DFT results

Ba5Cd2Sb5F in Cmcm by r2SCAN+rVV10 → ⟨V_Bader⟩(Ba) 28.7 Å^3, ⟨V_Bader⟩(Cd) 25.8 Å^3, ⟨V_Bader⟩(Sb) 45.6 Å^3, ⟨V_Bader⟩(F) 17.0 Å^3
Zr3WC4 in R-3m by r2SCAN meta-GGA → unit cell dimension a 3.262 Å, c 31.96 Å
FeNi2Ir in P4/mmm by r2SCAN meta-GGA → ⟨V_Bader⟩(Fe) 9.7 Å^3, ⟨V_Bader⟩(Ni) 10.7 Å^3, ⟨V_Bader⟩(Ir) 17.0 Å^3
Rb2ScPuTe4 in P2/m by r2SCAN+rVV10 shifted to the HSE06 gap → refractive index at 589 nm approximately along c* 2.54, n (E ∥ b, λ = 589 nm) 2.81, refractive index at 589 nm for light polarized at 5° to a 3.10
ZrGeAs in P4/nmm by r2SCAN meta-GGA → interband ε2 at 0.5 eV 27, interband ε2 at 0.75 eV 24, interband ε2 at 1 eV 17, interband ε2 at 1.25 eV 13, interband ε2 at 1.5 eV 11, interband ε2 at 2 eV 15
ScAsTe in Pnma, (101) surface by band alignment in G0W0 (on r2SCAN's bands) → surface quasiparticle ionisation energy (IE) from G_0W_0 4.74 eV, electron affinity χ of the lowest-energy surface from G_0W_0 4.13 eV
CoAuSb6 in C2/m by r2SCAN+rVV10 → abs(m_spin) on Co (SOC) 0.64 μ_B, total spin moment (SOC included) 0.76 μB per formula unit
C12H14O5S in P-1 by r2SCAN+rVV10 → S-site Vzz 7.41 ×10²¹ V/m², EFG asymmetry parameter η at the S site 0.21, modulus of the sulfur nuclear quadrupole coupling e²Qq/h 12.4 MHz, highest ν_NQR(S) 6.27 MHz
Mg2AlCr3S8 in R-3m by r2SCAN meta-GGA → ΔHf -1.28 eV/atom
ordered Hg0.75Zn0.25S in P-43m, (1 1 0) facet, HgZnS2 termination above S, from the bulk band edges by r2SCAN+rVV10 → surface ionisation energy 5.89 eV
ordered HgS0.5Te0.5 in P-4m2, +3% biaxial strain in (001), no Poisson relaxation by GGA-PBEsol → strain energy 16.08 meV/atom, ⟨σ∥⟩ (tension positive) 2.717 GPa
Y3AgSiSe7 in P63 by r2SCAN shifted to the HSE06 gap → computed optical absorption onset relative to Eg 0.45 eV, absorption threshold for vertical transitions at α = 10 μm⁻¹ 3.32 eV, optical absorption coefficient for vertical transitions at a wavelength of 589 nm 0.00 per μm, ideal PCE at 0.5 μm absorber thickness (direct transitions only) 6.0 %
C23H14N2 in P21 by r2SCAN+rVV10 → C 2p PDOS per atom integrated over occupied states 2.7, DOS-weighted average of E − E_VBM over occupied C 2p states -5.56 eV, H 1s PDOS per atom integrated over occupied states 0.7, DOS-weighted average of E − E_VBM over occupied H 1s states -6.70 eV, N 2p PDOS per atom integrated over occupied states 3.2, DOS-weighted average of E − E_VBM over occupied N 2p states -5.05 eV
CuC2O2N2H10Cl2 in P-1 by r2SCAN+rVV10 shifted to the HSE06 gap → absorption threshold for vertical transitions at α = 1 μm⁻¹ 3.55 eV, computed optical absorption onset relative to Eg 0.09 eV, absorption threshold for vertical transitions at α = 10 μm⁻¹ 3.60 eV, optical absorption coefficient for vertical transitions at a wavelength of 589 nm 0.00 per μm, ideal PCE at 0.5 μm absorber thickness (direct transitions only) 0.9 %
CaS2O3·6H2O in P-1, electrons as charge carriers by r2SCAN + SOC → Seebeck coefficient at 900 K and a carrier concentration of 1e+18 cm⁻³ -674 μV K⁻¹, Seebeck coefficient at 900 K and a carrier concentration of 1e+19 cm⁻³ -476 μV K⁻¹, Seebeck coefficient at 900 K and a carrier concentration of 1e+20 cm⁻³ -282 μV K⁻¹, Seebeck coefficient at 900 K and a carrier concentration of 1e+21 cm⁻³ -107 μV K⁻¹
Ir3Bi2S2 in C2/m by r2SCAN meta-GGA → average volume per atom 21.0 Å3/atom